Within r2SCAN, the indium tantalum fluoride InTaF₃ [R3̄, rhombohedral] is found to have a ρ of 6.77 g/cm3, a ΔE vs. competing phases of 109 meV atom⁻¹, a cohesive energy of 5.00 eV per atom and an electronic DOS g(E_F) of 0.02 per eV per atom. Within r2SCAN+rVV10, amorphous Si59Al28La13 oxynitride with 26% N (remark: a learned potential made the glass) is found to have a mass density of 3.379 g/cm3, an E-modulus of 120.487 GPa, a mean number of nearest neighbours around a cation of 4.472, an avg. bond length of 1.892 Å and a formation energy per atom (E_form) of -2.605 eV per atom. AgSbO₃ [Pn3̄, cubic] was studied in r2SCAN, where its ρ equals 6.63 g/cm3, its ΔE vs. competing phases equals 47 meV atom⁻¹ and its cohesive energy equals 3.89 eV per atom. Within r2SCAN+rVV10, amorphous La46Hf37Zr17 oxide (remark: a learned potential made the glass) is found to have a mass density of 7.27 g/cm3. the Fe-Co-Pt compound Fe₂CoPt₂ [C2/m, monoclinic] was studied in r2SCAN, where its ρ equals 13.9 g/cm3. ZnB2O4 [R-3] (no spin) was studied in r2SCAN+U, where its ρ equals 4.25 g/cm3. Experimentally, ZnB2O4 (phase not stated) has a density of 4.2 g/cm³ (single crystal). tetragonal Cu₂S was studied in r2SCAN, where its ρ equals 6.07 g/cm3, its ΔE vs. competing phases equals 24 meV atom⁻¹ and its cohesive energy equals 3.77 eV per atom. Experimentally, Cu2S (P43212) has a density of 5.93 g/cm³ (tetragonal, quenched high-pressure form, specific gravity). Experimentally, Cu2S (phase not stated) has a cohesive energy of 3.55 eV per atom (heats of formation). Within r2SCAN, the Ta-Rh-Pd-Zn compound TaRhPdZn [I4̄m2, tetragonal] is found to have a ρ of 12.80 g/cm3, an average nearest-neighbor distance ⟨d_NN⟩ of 2.728 Å, an a of 3.979 Å, a c of 7.466 Å and an average Pd-site bond length (12 nearest neighbors) of 2.757 Å. Within r2SCAN+U, ScFe₃MnBaO₈ [P3, trigonal] is found to have a ρ of 4.81 g/cm3 and a ΔE vs. competing phases of 32 meV atom⁻¹. Within r2SCAN, the lanthanum iridium germanide La₃IrGe₃ [C2/m, monoclinic] is found to have a ρ of 7.92 g/cm3. the hafnium zinc nitride Hf₂ZnN [P6₃/mmc, hexagonal] was studied in PBEsol, where its ρ equals 11.87 g/cm3, its ΔE vs. competing phases equals 85 meV atom⁻¹ and its electronic DOS g(E_F) equals 0.39 per eV per atom. amorphous As₃₇Te₂₈.₁Se₂₂.₉Ga₁₂ was studied in a learned potential, where its mass density equals 4.928 g/cm3, its total atom concentration equals 32.975 atoms/nm³ and its average CN equals 2.722. the strontium niobium vanadium oxide SrNbVO₆ [P2₁/c, monoclinic] was studied in r2SCAN, where its ρ equals 4.35 g/cm3, its ΔE vs. competing phases equals 0 meV atom⁻¹ and its cohesive energy equals 6.31 eV per atom. the V-W-Cr compound VWCr₂ [Fm3̄m, cubic] was studied in r2SCAN, where its ρ equals 10.7 g/cm3. Within r2SCAN, inverse Heusler CoFe₂Ge is found to have a ρ of 8.78 g/cm3, a ΔE vs. competing phases of 48 meV atom⁻¹, a cohesive energy of 4.57 eV per atom and an electronic DOS g(E_F) of 0.68 per eV per atom. Within r2SCAN+rVV10, amorphous Hf58La30Si12 oxynitride with 42% N (remark: a learned potential made the glass) is found to have a mass density of 7.901 g/cm3, an E-modulus of 115.243 GPa, a mean number of nearest neighbours around a cation of 5.790, an avg. bond length of 2.224 Å and a formation energy per atom (E_form) of -2.774 eV per atom.